DFT results

formula; space group; method; result
Pt3Lu2Li; P6_3/mmc; r2SCAN; "mass per unit volume 15.10 g/cm^3; atomisation energy per atom 5.66 eV atom⁻¹; density of states at the Fermi energy 0.28 per eV per atom"
Nb3Au5; Im-3m; PBEsol; "mass per unit volume 15.05 g/cm^3; average nearest-neighbor distance 2.829 Å; lattice parameter a 6.533 Å; mean bond length at the Nb site for 8-fold coordination 2.829 Å; mean bond length at the Au site for 8-fold coordination 2.829 Å"